DFT results

- V₂RhPd₂ intermetallic (I4/mmm): r2SCAN meta-GGA imaginary part of the dielectric constant due to interband transitions at 3 eV 21, imaginary part of the dielectric constant due to interband transitions at 5 eV 8.2
- Sr₂Rh₄IrSn₃ intermetallic (P4̄m2): r2SCAN meta-GGA imaginary part of the dielectric constant due to interband transitions at 0.5 eV 50, imaginary part of the dielectric constant due to interband transitions at 0.75 eV 45, imaginary part of the dielectric constant due to interband transitions at 1 eV 39, imaginary part of the dielectric constant due to interband transitions at 1.25 eV 29, imaginary part of the dielectric constant due to interband transitions at 1.5 eV 24, imaginary part of the dielectric constant due to interband transitions at 2 eV 16
- thallium copper selenide (TlCu₂Se₂) (I4/mmm): r2SCAN meta-GGA imaginary part of the dielectric constant due to interband transitions at 3 eV 6.5, imaginary part of the dielectric constant due to interband transitions at 5 eV 3.8
- Mg3Rh2Au (Cmmm): r2SCAN meta-GGA imaginary part of the dielectric constant due to interband transitions at 3 eV 9.7, imaginary part of the dielectric constant due to interband transitions at 5 eV 4.1